DFT results

YAuZn2Ge [I4mm] / r2SCAN meta-GGA / density of states within about 0.2 eV of the Fermi level 0.266 states/eV per atom / shear modulus (Hill average) 46.73 GPa / Young's modulus (Hill average) 121.1 GPa / elastic constant C11 159.3 GPa / elastic constant C12 60.63 GPa / elastic constant C13 70.24 GPa
rhombohedral copper(II) sulphide [R3m, no. 160] / HSE06 hybrid DFT / density of states within about 0.2 eV of the Fermi level 0.600 states/eV per atom
monoclinic BGa₂Mn₂Y₂ [C2/m, no. 12], (100) plane strained biaxially by +1%, remaining dimensions unchanged / AM05 / density of states within about 0.2 eV of the Fermi level 0.647 states/eV per atom
Ca3CuN2O [P4/mmm], (110) surface, 12.3 Å film / HSE06 hybrid DFT / density of states within about 0.2 eV of the Fermi level 0.309 states/eV per atom
tetragonal Co₅IrNi [I4mm, no. 107] / BEEF-vdW / density of states within about 0.2 eV of the Fermi level 1.245 states/eV per atom / spin polarisation near the Fermi level -46.32 % / largest spin moment on one atom 1.711 μB
rhombohedral Au₂GeSb [R3̄m, no. 166] / SCAN+rVV10 / density of states within about 0.2 eV of the Fermi level 0.404 states/eV per atom / mean Fermi velocity 10.83 10⁵ m/s
CNbSe₂Ta, free-standing 2D crystal, parallel-stacked bilayer, Se on top of Se / v2-sregTM (remark: doubtful) / density of states within about 0.2 eV of the Fermi level 0.234 states/eV per atom
rhombohedral AsInNSb [R3m, no. 160] / r2SCAN meta-GGA / density of states within about 0.2 eV of the Fermi level 0.360 states/eV per atom
tetragonal C₃Ge₂Si₅ [I4̄m2, no. 119], (001)-plane biaxial strain: +1.6% / r2SCAN meta-GGA / density of states within about 0.2 eV of the Fermi level 0.125 states/eV per atom / mean in-plane stress, positive in tension 3.235 GPa
HfTiPd4Al2 [P-6m2], (11-20) surface, 6.3 Å film / r2SCAN meta-GGA / density of states within about 0.2 eV of the Fermi level 0.869 states/eV per atom
cubic MgRh₂Ta [Fm3̄m, no. 225] / DFT-LDA / density of states within about 0.2 eV of the Fermi level 0.736 states/eV per atom / mean Fermi velocity 3.194 10⁵ m/s
NbTi2C3 [P-3m1], (10-10) surface, 8.0 Å film / r2SCAN meta-GGA / density of states within about 0.2 eV of the Fermi level 0.271 states/eV per atom
(110)-oriented cubic CuGaY₂ surface [Fm3̄m, no. 225], 4.9 Å slab / DFT-LDA / density of states within about 0.2 eV of the Fermi level 0.969 states/eV per atom
tetragonal C₄Ta₃Zr [I4/mmm, no. 139] / AM05 / density of states within about 0.2 eV of the Fermi level 0.292 states/eV per atom
HgSb₂, (110)-oriented slab, slab thickness of about 10 Å / r2SCAN meta-GGA (remark: doubtful) / density of states within about 0.2 eV of the Fermi level 0.365 states/eV per atom
monoclinic C₂CuSc₂ [C2/m, no. 12], -1% [001] uniaxial strain / r2SCAN meta-GGA / density of states within about 0.2 eV of the Fermi level 0.350 states/eV per atom / energy relative to the unstrained cell 0.427 meV/atom / uniaxial stress, positive in tension -0.912 GPa
(100)-oriented tetragonal AgTi₂ surface [I4/mmm, no. 139], 4.4 Å slab / HSEsol / density of states within about 0.2 eV of the Fermi level 0.683 states/eV per atom
Sc3ZrAu2 [P4/mmm] / DFT (PBEsol) / density of states within about 0.2 eV of the Fermi level 0.901 states/eV per atom / shear modulus (Hill average) 41.96 GPa / Young's modulus (Hill average) 109.8 GPa / elastic constant C11 142.0 GPa / elastic constant C12 71.99 GPa / elastic constant C13 78.64 GPa
tetragonal Cr₂La₂O₃S₂ [I4/mmm, no. 139] / rev-vdW-DF2+SOC (remark: not the ground state) / density of states within about 0.2 eV of the Fermi level 0.415 states/eV per atom / largest spin moment on one atom 3.336 μB / largest orbital moment on one atom, in size 0.033 μB
(010)-oriented orthorhombic Co₂CuPt₂ surface [Imm2, no. 44], 3.6 Å slab / GAM / density of states within about 0.2 eV of the Fermi level 1.248 states/eV per atom / spin polarisation near the Fermi level -74.28 % / largest spin moment on one atom 2.111 μB
CrAg3S4 [P-43m] / DFT (PBEsol) / density of states within about 0.2 eV of the Fermi level 0.467 states/eV per atom / spin polarisation near the Fermi level 74.70 % / largest spin moment on one atom 1.296 μB
orthorhombic Fe₇Mn [Pmmm, no. 47] / r2SCAN meta-GGA / density of states within about 0.2 eV of the Fermi level 0.762 states/eV per atom / spin polarisation near the Fermi level -64.68 % / shear modulus (Hill average) 66.39 GPa / Young's modulus (Hill average) 174.2 GPa / largest spin moment on one atom 3.425 μB / Poisson's ratio (Hill average) 0.312
RhRu [Pm-3m], on the lattice of RhAl / LDA+SOC / density of states within about 0.2 eV of the Fermi level 1.946 states/eV per atom / mean Fermi velocity 2.999 10⁵ m/s
La3AuZn2 [P4/mmm], (110) surface, 10.5 Å film / LDA (VWN) / density of states within about 0.2 eV of the Fermi level 1.002 states/eV per atom
monoclinic barium diazenide [C2/c, no. 15] / HSEsol / density of states within about 0.2 eV of the Fermi level 0.390 states/eV per atom
ScNiGa5 [P4/mmm] / DFT-LDA / density of states within about 0.2 eV of the Fermi level 0.360 states/eV per atom
(110)-oriented cubic InNiPdY surface [F4̄3m, no. 216], 9.3 Å slab / optB86b-vdW / density of states within about 0.2 eV of the Fermi level 0.632 states/eV per atom
ErNiO2 [R-3m] / DFT (PBEsol) (remark: not the ground state; doubtful) / density of states within about 0.2 eV of the Fermi level 2.932 states/eV per atom / spin polarisation near the Fermi level -16.23 %
cubic Ag₇Pb [Fm3̄m, no. 225] / WC / density of states within about 0.2 eV of the Fermi level 0.273 states/eV per atom
orthorhombic In₂La₃ [Immm, no. 71] / WC / density of states within about 0.2 eV of the Fermi level 0.951 states/eV per atom
tetragonal Ag₃TaZn₂ [P4/mmm, no. 123] / WC / density of states within about 0.2 eV of the Fermi level 0.405 states/eV per atom
Cu3BiSe4 [C2/m] / r2SCAN meta-GGA / density of states within about 0.2 eV of the Fermi level 0.402 states/eV per atom